Simulation summary

Compound & Symmetry & Case & Method & Remark & Bulk modulus [GPa] & measured \\
\hline
Al2CO & P-4m2 & - & DFT (r2SCAN) & - & 164 & - \\
CaPtTeO₆ & P312, #149 & - & DFT (r2SCAN) & - & 115 & - \\
FeCu5Al2 & P4/mmm & - & DFT (r2SCAN) & - & 147 & - \\
Ca2Ag4InAl3 & P-4m2 & - & DFT (r2SCAN) & - & 66 & - \\
ZnAl₂GeAs₄ & I-42m, #121 & - & DFT (r2SCAN) & - & 73 & - \\
NaScS₂ & R-3m, #166 & - & DFT (r2SCAN) & - & 57 & - \\
KIrTe₂ & R-3m, #166 & - & r2SCAN+rVV10 & - & 52 & - \\
Mg₃Pt₂In₂ & R-3m, #166 & with the lattice vectors of Mg₃Ni₂In₂ & DFT (r2SCAN) & - & 139 & - \\
Mn2PtAl & I-4m2 & - & DFT (r2SCAN) & - & 135 & - \\
molybdenum & - & - & optB88-vdW & - & 263 & bulk modulus = 261.2 GPa (bcc, polycrystal, 298 K) \\
ScPd₅Sn & P4/mmm, #123 & - & DFT (r2SCAN) & - & 146 & - \\
spinel zinc gallate & - & - & DFT-PBE & - & 169 & bulk modulus = 233 GPa (spinel) \\
C2H4O6P2Sn2 & P21/c & - & r2SCAN+rVV10 & - & 24 & - \\
Zr3Ir6FeCo2 & C2/m & - & DFT-PBEsol & not the ground state & 255 & - \\
Sc₆Mg₅In & Cmmm, #65 & - & DFT (r2SCAN) & - & 55 & - \\
Ca₃ScAlSiS₈ & Pc, #7 & - & DFT (r2SCAN) & - & 50 & - \\
TiCuAg & P6₃/mmc, #194 & - & PET-OMAD-S (machine-learned potential) & - & 129 & - \\
Pd₄PtSn₁₀ & R-3m, #166 & - & DFT (r2SCAN) & - & 94 & - \\
HfZr₄N & C2/c, #15 & - & DFT-PBEsol & - & 121 & - \\
Pt3AgNi4 & P2/m & - & EAM (force field) & - & 193 & - \\
bcc Fe & Im-3m & - & DFT (r2SCAN) & - & 177 & bulk modulus = 168.3 GPa (bcc) \\
Ca2SnS4 & Pnma & - & r2SCAN+rVV10 & - & 44 & - \\
Sc₃InS₆ & R3, #146 & - & r2SCAN+rVV10 & - & 89 & - \\
Rh2Pd4Pt5 & C2/m & - & DFT (r2SCAN) & - & 224 & - \\